DFT results

[r2SCAN] PtSbSi (P21/c, no. 14), T = 300 K: frequency at which the normalised accumulated lattice thermal conductivity for 100 nm crystallites reaches 50% = 75 cm⁻¹, frequency at which the normalised accumulated lattice thermal conductivity for 100 nm crystallites reaches 90% = 123 cm⁻¹
[r2SCAN+SOC] Mo3S6Te2W (P-6m2, no. 187), positive charge carriers (holes) (remark: The undoped crystal's own electrons and holes change the coefficient by 10 μV/K or more up to 10²⁰ per cm³ at 300 K, up to 10²⁰ at 600 K and up to 10²¹ at 900 K, and the second set's often at heavier doping and lower temperature too. Those values, of which some even have their sign reversed, hang on the overlap, and on giving electrons and holes the same relaxation time. r2SCAN can close a real gap): Seebeck coefficient (1e+18 cm⁻³ doping, 900 K) = -1 μV K⁻¹, Seebeck coefficient (1e+19 cm⁻³ doping, 900 K) = 0 μV K⁻¹, Seebeck coefficient (1e+20 cm⁻³ doping, 900 K) = 12 μV K⁻¹, Seebeck coefficient (1e+21 cm⁻³ doping, 900 K) = 40 μV K⁻¹
[r2SCAN] Ge5Li4O12 (P-1, no. 2): Ge–O nearest-neighbor distance = 1.73 Å, Li–O nearest-neighbor distance = 1.99 Å
[r2SCAN with HSE06 band edges] β-silicon nitride, Ir-on-Si substitution, Δμ at the growth limit of lowest defect ΔHf: formation energy in the +2 charge state with the Fermi level at the valence band maximum = 4.61 eV, formation energy in the +1 charge state with the Fermi level at the valence band maximum = 4.71 eV, formation energy in the 0 charge state with the Fermi level at the valence band maximum = 6.50 eV, formation energy in the -1 charge state with the Fermi level at the valence band maximum = 9.41 eV, formation energy in the -2 charge state with the Fermi level at the valence band maximum = 13.46 eV, formation energy in the -3 charge state with the Fermi level at the valence band maximum = 17.81 eV
[r2SCAN] GdGe2Ni (Cmcm, no. 63): volume = 17.8 A^3/atom
[r2SCAN+rVV10] BaInPRu (P4/nmm, no. 129): hyperbolic spectral bandwidth Δ(ħω) = 0.28 eV, mean interband ε″ (800–2500 nm) = 23
[r2SCAN+rVV10] C12H32O22Yb2 (P-1, no. 2): mean Bader basin volume V_Bader of Yb = 11.6 Å^3, mean Bader basin volume V_Bader of H = 3.4 Å^3, mean Bader basin volume V_Bader of C = 6.7 Å^3, mean Bader basin volume V_Bader of O = 16.2 Å^3
[r2SCAN] Ga5Ni6Zn (Cmmm, no. 65): hyperbolic spectral bandwidth Δ(ħω) = 0.00 eV, mean interband ε″ (800–2500 nm) = 4.2
[evGW0@PBEsol] NaCl-type potassium bromide, Na-on-K substitution, sublattice concentration 1/16: calculated largest eigenvalue gap in the neighborhood of the Fermi level = 6.934 eV, calculated HOMO-LUMO gap = 6.934 eV [experiment: undoped KBr (rock salt, Fm-3m): band gap 7.4 eV (mostly low-temperature values)]
[r2SCAN] Sc5Ni2Te (I4/mcm) (remark: metallic, and in good metals electrons carry most of the heat): ratio of bulk modulus to shear modulus = 2.45, longitudinal wave speed cL = 5.02 km s⁻¹, transverse elastic wave velocity vt = 2.58 km s⁻¹, Debye velocity = 2.89 km s⁻¹, Debye temp. = 318 K, minimal lattice thermal conductivity (k_min) = 0.77 W/(m·K)
[r2SCAN+rVV10] IInTe (P21/c, no. 14): In root mean square displacement (1D RMSD) at 0 K = 0.046 Å, Te root mean square displacement (1D RMSD) at 0 K = 0.044 Å, I root mean square displacement (1D RMSD) at 0 K = 0.054 Å
[r2SCAN] FePtSc2 (P4/mmm, no. 123): DOS at EF = 0.94 per eV per atom